Simulation summary

Crystal	Space group	Method	Result
Ag7Ca3Zn2	R-3m	MACE-MPA-0 (machine-learned potential)	unit cell volume (hexagonal axes, Z = 3) 778.7 Å³; volume per atom 21.63 Å³
Cl10NRb3Ta2	I4/mmm	r2SCAN+rVV10	unit-cell volume (Z = 2) 897.6 Å³
Ba3O5SSc2	P4/mmm	GGA-PBEsol	conventional cell volume (11 atoms) 190.9 Å³; volume per atom 17.35 Å³
Br4CaLi2	Cmmm	r²SCAN	unit-cell volume 365.0 Å³; number of atoms in the cell 14
Al4CuNi	P4/mmm	r²SCAN	volume of the conventional unit cell 92.10 Å³; number of atoms in the cell 6; volume per atom 15.35 Å³
Lu3O7Ta	C2221	r2SCANh	unit cell volume (44 atoms) 559.2 Å³
In2GaAlAs4	Pmm2	GGA-PBE	volume of the conventional unit cell 211.7 Å³; number of formula units Z 1
AlFePt2	I4/mmm	r²SCAN	conventional cell volume 112.6 Å³; number of atoms in the cell 8
Al3Ga5N8	P3m1	GGA-PBE	unit cell volume 181.5 Å³; number of atoms in the cell 16; volume per atom 11.34 Å³
Fe3Sn	Pmmn	r²SCAN	volume of the unit cell 113.3 Å³; number of formula units Z 2
BaO8Re2	I-4	r²SCAN	volume of the unit cell 405.5 Å³; number of formula units Z 2
CuPdSn2	P-3m1	r²SCAN	volume of the unit cell (Z = 1) 77.28 Å³
AlB8Mg2Ta	P6/mmm	MS0	unit cell volume 109.5 Å³; number of formula units Z 1
LaCuO3	R-3c	HSE06	unit-cell volume (hexagonal axes) 343.2 Å³; number of formula units Z 6
MgHfZnGa	Pmmm	GGA-PBEsol	unit-cell volume 68.25 Å³; number of atoms in the cell 4
BiSbZr2	R3m	PET-MAD-S 1.6 (machine-learned potential)	unit cell volume (hexagonal axes, 12 atoms) 309.4 Å³; volume per atom 25.79 Å³
spinel CdGa2O4	Fd-3m	SevenNet-0+D3(BJ) (machine-learned potential)	unit cell volume (56 atoms) 657.0 Å³; volume per atom 11.73 Å³
La6NiRu2	C2/m	r²SCAN	cell volume V 564.7 Å³; number of atoms in the cell 18
C3Hf5Sn2	R-3m	r²SCAN	volume of the unit cell (hexagonal axes) 490.5 Å³; number of formula units Z 3
BaYAgS2Se	Cmcm	HSE06	conventional cell volume 617.4 Å³; number of atoms in the cell 24
AlGaP2	R3m	r²SCAN	cell volume (hexagonal axes, 12 atoms) 248.0 Å³
CaSn5Te6	C2/m	r2SCAN+rVV10	conventional cell volume (24 atoms) 767.3 Å³
As3Ga4Sb	Pmm2	GFN1-xTB (tight binding)	volume of the conventional unit cell 202.0 Å³; number of formula units Z 1
Mn2IrGa	F-43m	OFR2	volume of the conventional unit cell (16 atoms) 203.7 Å³